crystal & space group & system & functional & remark & result \\
\hline
HfTa$_{2}$Te$_{6}$ (hafnium tantalum telluride) & C2/m, #12 & - & r2SCAN+rVV10 & - & bulk modulus 31 GPa \\
Nb$_{4}$NiSi (niobium nickel silicide) & P4/mcc, #124 & - & r2SCAN, from the optical spectrum & - & plasma energy of the free electrons 2.71 eV \\
CsPuVCl$_{6}$ (cesium plutonium vanadium chloride) & P312, #149 & - & r2SCAN+U+rVV10 & - & energy above hull 80 meV/atom; density 3.50 g/cm³ \\
CaV5O7 & P21 & - & r2SCAN+U & - & formation energy -2.48 eV/atom \\
zinc-blende aluminum arsenide & F$\bar{4}$3m, #216 & (001) in-plane biaxial strain of -0.75% & GFN1-xTB (tight binding) & - & energy relative to the unstrained cell 0.590 meV/atom; mean in-plane stress, positive in tension -0.604 GPa \\
InAsS$_{3}$ & Cmc2$_{1}$, #36 & - & the study of doping limits (r2SCAN+rVV10, against HSE06's band edges) & - & n-type doping limit below the conduction-band bottom 0.632 eV; p-type doping limit above the valence-band top 0.26 eV \\
melt-quenched amorphous Si$_{0.81}$Al$_{0.13}$B$_{0.06}$O$_{1.9}$ & - & - & r2SCAN+rVV10 & a learned potential made the glass; this method failed its lab check; its conductivities tend to be low & Allen-Feldman thermal conductivity at 300 K 0.925 W/(m K); thermal diffusivity at 300 K 0.559 mm²/s \\
ScPd$_{14}$Te (scandium palladium telluride) & P4/mmm, #123 & - & r²SCAN & - & reflectance (450 nm) 55 %; reflectance (550 nm) 57 %; reflectance (633 nm) 63 %; reflectance (650 nm) 64 % \\
Sc$_{2}$TaMn$_{5}$B$_{2}$ (scandium tantalum manganese boride) & P4/mbm, #127 & - & r²SCAN & - & nearest neighbours (Mn–B) 2.17 Å; nearest neighbours (Ta–Mn) 2.65 Å; nearest neighbours (Sc–B) 2.68 Å \\
RuNb$_{3}$S$_{6}$ (ruthenium niobium sulfide) & P6$_{3}$22, #182 & (10$\bar{1}$0) surface plane, terminated by a half-occupied layer of Nb$_{2}$S$_{4}$, with RuNb$_{2}$S$_{4}$ beneath & r²SCAN & - & work function 4.51 eV \\
CdPbSeTe & P4/nmm, #129 & - & HLE17 & - & theoretical band gap 0.64 eV \\
FeTaNb$_{2}$Se$_{10}$ (iron tantalum niobium selenide) & Pm, #6 & - & r2SCAN+rVV10 & - & resistivity times mean free path along worst axis 628 ×10⁻¹⁶ Ω m²; spin polarisation of current 20 % \\
strontium nitrate (Sr(NO$_{3}$)$_{2}$) & Pa$\bar{3}$, #205 & - & revPBE & - & theoretical band gap 3.79 eV \\
MnRhIrAl & F-43m & - & r²SCAN & - & plasma frequency 4.37 eV; rms Fermi velocity 4.73 ×10⁵ m/s; resistivity times mean free path 12.8 ×10⁻¹⁶ Ω m² \\
Zr4PdZn3 & P4/mmm & - & r²SCAN & - & formation energy -0.38 eV/atom \\
Ga$_{2}$HfO$_{5}$ (gallium hafnium oxide) & P2/m, #10 & - & r²SCAN & - & volume 11.9 Å³/atom \\